| compound | space group | method | result |
|---|---|---|---|
| KGdP4O12 | P2_1 | r2SCAN meta-GGA | effective density of states in the valence band at 300 K 5.1e+20 per cm³; splitting between the top valence band and the next same-spin band 0.00 eV; energy offset to the valence-band maximum of the other spin channel 0.01 eV |
| FeRhF6 | R-3 | r²SCAN+U | effective density of states in the valence band at 300 K 1.7e+21 per cm³; splitting between the top valence band and the next same-spin band 0.00 eV; energy offset to the valence-band maximum of the other spin channel 0.01 eV |
| MnSn2F11 | C2 | r²SCAN+U | effective density of states in the valence band at 300 K 6.9e+20 per cm³; splitting between the top valence band and the next same-spin band 0.07 eV; energy offset to the valence-band maximum of the other spin channel 0.37 eV |
| Li3YNp2Se6 | C2/m | r2SCAN meta-GGA | effective density of states in the valence band at 300 K 5.9e+19 per cm³; splitting between the top valence band and the next same-spin band 0.00 eV; energy offset to the valence-band maximum of the other spin channel 1.54 eV |
| Rb2V3Cl8 | C2/m | r²SCAN+U+rVV10 | effective density of states in the valence band at 300 K 9.3e+20 per cm³; splitting between the top valence band and the next same-spin band 0.06 eV; energy offset to the valence-band maximum of the other spin channel 0.20 eV |
| K3Tl2CaO6 | C2/m | r2SCAN meta-GGA | effective density of states in the valence band at 300 K 3.9e+20 per cm³; splitting between the top valence band and the next same-spin band 0.00 eV; energy offset to the valence-band maximum of the other spin channel 0.28 eV |
| MnV4S8 | F-43m | r2SCAN meta-GGA | effective density of states in the valence band at 300 K 1.5e+20 per cm³; splitting between the top valence band and the next same-spin band 0.00 eV; energy offset to the valence-band maximum of the other spin channel 0.95 eV |
| juangodoyite Na2Cu(CO3)2 | - | r2SCAN meta-GGA | effective density of states in the valence band at 300 K 7.4e+19 per cm³; splitting between the top valence band and the next same-spin band 0.23 eV; energy offset to the valence-band maximum of the other spin channel 0.49 eV |
| RbCu2RhCl8 | P-3 | r²SCAN+rVV10 | effective density of states in the valence band at 300 K 3.8e+20 per cm³; splitting between the top valence band and the next same-spin band 0.01 eV; energy offset to the valence-band maximum of the other spin channel 0.16 eV |
| Cu3MgMn4O12 | Im-3 | r²SCAN+U | effective density of states in the valence band at 300 K 4.3e+19 per cm³; splitting between the top valence band and the next same-spin band 0.00 eV; energy offset to the valence-band maximum of the other spin channel 0.64 eV |
| MnNpTiO6 | P-31c | r²SCAN+U | effective density of states in the valence band at 300 K 5.4e+20 per cm³; splitting between the top valence band and the next same-spin band 0.00 eV; energy offset to the valence-band maximum of the other spin channel 0.78 eV |
| Ba2MoF8 | C2/m | r²SCAN+U | effective density of states in the valence band at 300 K 9e+20 per cm³; splitting between the top valence band and the next same-spin band 0.30 eV; energy offset to the valence-band maximum of the other spin channel 1.84 eV |
| K2Cu(SeO4)2 | P-1 | r2SCAN meta-GGA | effective density of states in the valence band at 300 K 6.2e+20 per cm³; splitting between the top valence band and the next same-spin band 0.73 eV; energy offset to the valence-band maximum of the other spin channel 0.58 eV |
| TlAgNpCl6 | P-31c | r²SCAN+rVV10 | effective density of states in the valence band at 300 K 8.7e+19 per cm³; splitting between the top valence band and the next same-spin band 0.00 eV; energy offset to the valence-band maximum of the other spin channel 0.09 eV |
| BaAg2CuF6 | P2_1/c | r2SCAN meta-GGA | effective density of states in the valence band at 300 K 2.7e+20 per cm³; splitting between the top valence band and the next same-spin band 0.00 eV; energy offset to the valence-band maximum of the other spin channel 0.04 eV |
| KAg2UCl8 | P-1 | r²SCAN+U | effective density of states in the valence band at 300 K 2.8e+20 per cm³; splitting between the top valence band and the next same-spin band 0.49 eV; energy offset to the valence-band maximum of the other spin channel 0.02 eV |
| Ag3(AsF6)F6 | P-1 | r2SCAN meta-GGA | effective density of states in the valence band at 300 K 2.4e+20 per cm³; splitting between the top valence band and the next same-spin band 0.56 eV; energy offset to the valence-band maximum of the other spin channel 0.10 eV |
| Hg3USe2Cl6 | C2/m | r²SCAN+rVV10 | effective density of states in the valence band at 300 K 7e+20 per cm³; splitting between the top valence band and the next same-spin band 0.07 eV; energy offset to the valence-band maximum of the other spin channel 1.47 eV |
| EuInBr3 | Cmcm | r²SCAN+rVV10 | effective density of states in the valence band at 300 K 3.2e+21 per cm³; splitting between the top valence band and the next same-spin band 0.00 eV; energy offset to the valence-band maximum of the other spin channel 2.43 eV |
| C16H14Br2CuN2O4 | C2/c | r²SCAN+rVV10 | effective density of states in the valence band at 300 K 1.6e+20 per cm³; splitting between the top valence band and the next same-spin band 0.00 eV; energy offset to the valence-band maximum of the other spin channel 0.05 eV |
| LiInNpCl6 | P-31c | r²SCAN+rVV10 | effective density of states in the valence band at 300 K 2.5e+19 per cm³; splitting between the top valence band and the next same-spin band 0.12 eV; energy offset to the valence-band maximum of the other spin channel 0.05 eV |
| Rb2CeBr8 | C2/m | r²SCAN+rVV10 | effective density of states in the valence band at 300 K 1.6e+20 per cm³; energy offset between the first and second valence bands 0.43 eV |
| CsCoCrF6 | C2/m | r²SCAN+U | effective density of states in the valence band at 300 K 9.5e+20 per cm³; splitting between the top valence band and the next same-spin band 0.00 eV; energy offset to the valence-band maximum of the other spin channel 0.46 eV |
| Nd2Mo2O7 | I4_1/a | r²SCAN+U | effective density of states in the valence band at 300 K 1.8e+20 per cm³; splitting between the top valence band and the next same-spin band 0.03 eV; energy offset to the valence-band maximum of the other spin channel 2.08 eV |